With r²SCAN+rVV10 shifted to the HSE06 gap, we obtain for Na2HgSiS4 (I-4, tetragonal) a n∞ of 2.15, an electronic contribution to the dielectric constant of 4.63, a n at 589 nm of 2.26, a long-wavelength birefringence of 0.045, a birefringence at 589 nm of 0.036 and an Abbe number (νd) of 14. With r²SCAN+rVV10 shifted to the HSE06 gap, we obtain for Cs2ThI4Br2 (C2/m, monoclinic) a n∞ of 1.94, an electronic contribution to the dielectric constant of 3.77, a n at 589 nm of 2.01, a long-wavelength birefringence of 0.055, a birefringence at 589 nm of 0.073 and an Abbe number (νd) of 19. With r²SCAN shifted to the HSE06 gap, we obtain for LaCrSe3 (Pnma, orthorhombic) a n∞ of 3.33, an electronic contribution to the dielectric constant of 11.1, a n at 589 nm of 3.69, a long-wavelength birefringence of 0.255, a birefringence at 589 nm of 0.236 and a direct optical absorption onset E_onset at 1 μm⁻¹ of 1.30 eV. Calculations on Li2MnV(PO4)2(OH)2 (P-1) with r²SCAN+U shifted to the HSE06 gap yield a n∞ of 1.80, an electronic contribution to the dielectric constant of 3.24, a n at 589 nm of 1.88, a long-wavelength birefringence of 0.135, a birefringence at 589 nm of 0.255 and a direct optical absorption onset E_onset at 1 μm⁻¹ of 2.74 eV.